Within rev-vdW-DF2, Ti₂PdS₆ in P1̄ is found to have a calculated smallest direct gap of 0.407 eV.
GeFBr in C2/m was studied in r2SCAN+rVV10, where its calculated smallest direct gap equals 3.142 eV.
Within DD-r2SCANH, Zn₂HgS₂Te in I4̄m2 (P = 3 GPa) is found to have a calculated smallest direct gap of 1.446 eV.
SrPb₂SnTe₄ in P4/mmm ([110], [001] shear strain component = +2.25%) was studied in HSE12, where its calculated smallest direct gap equals 1.192 eV.
chalcopyrite CuBSe2 in I-42d was studied in HISS+SOC, where its calculated smallest direct gap equals 2.710 eV.
α-yttrium sulfide fluoride in P4/nmm was studied in GW (G0W0 from HSE06), where its calculated smallest direct gap equals 3.004 eV and its median energy of the optical transitions equals 8.090 eV.
half-Heusler TiPtGe in F4̄3m (-1% axial strain in the [001] direction) was studied in DFT-HSE06, where its calculated smallest direct gap equals 2.593 eV, its energy relative to the unstrained cell equals 0.695 meV/atom and its uniaxial stress, positive in tension equals -1.341 GPa.
Bi2Si3O9 in P63/m was studied in mBJ, where its calculated smallest direct gap equals 4.988 eV.
Within HSE06+D3, C₆H₃Cl₃ in C2/c is found to have a calculated smallest direct gap of 4.865 eV and a hole mass (harmonic mean over directions) of 2.135 m_e.
Ba₄PI₄Br in C2/m (+1.6% biaxial strain in (100), no Poisson relaxation) was studied in revPBE0, where its calculated smallest direct gap equals 3.270 eV.
CuGaP2Se6 in P-31c was studied in r2SCAN+D3(BJ), where its calculated smallest direct gap equals 0.461 eV.
Within rev-vdW-DF2, NiSiS₂Se in C2/m (using the PdSiS₂Se cell parameters) is found to have a calculated smallest direct gap of 0.715 eV.
Within HSEsol+SOC, RhPSe in P2₁3 is found to have a calculated smallest direct gap of 2.182 eV.
NaLi₃Sr₂Se₄ in Cm was studied in DFT-HSE06, where its calculated smallest direct gap equals 3.844 eV.
Within HISS, SnZnTe₂ in P6₃mc is found to have a calculated smallest direct gap of 0.947 eV.
Within MS2, Rb4O8ICl3 in Imm2 (+2% uniaxial strain along [010]) is found to have a calculated smallest direct gap of 2.086 eV.
Within DFT-HSE06, K₂HfF₄BrCl in Cm (P = 6 GPa) is found to have a calculated smallest direct gap of 6.432 eV.
Within DFT-HSE06, lead(IV) oxide in C2/m (+1% axial strain in the [010] direction) is found to have a calculated smallest direct gap of 1.042 eV, an energy relative to the unstrained cell of 0.807 meV/atom and a uniaxial stress, positive in tension of 1.748 GPa.
Cs₂H₂FCl₃ in Fmm2 was studied in M06-SX, where its calculated smallest direct gap equals 6.149 eV.
Within MS1, AuAgCl₆ in P312 (P = 0.5 GPa) is found to have a calculated smallest direct gap of 0.683 eV.
Within DFT-HSE06, BeZn₄Se₄Te in R3m is found to have a calculated smallest direct gap of 2.263 eV.
Within DD-r2SCANH, Sc₅Al₃N₈ in Immm is found to have a calculated smallest direct gap of 1.687 eV.
Within M06, lanthanum indium oxide in P6₃/mmc is found to have a calculated smallest direct gap of 4.273 eV.
sulphur in P3₂21 (+1.5% axial strain along [0001] at fixed cross-section) was studied in HSE06+D3, where its calculated smallest direct gap equals 3.480 eV, its energy relative to the unstrained cell equals 2.318 meV/atom and its uniaxial stress, positive in tension equals 1.942 GPa.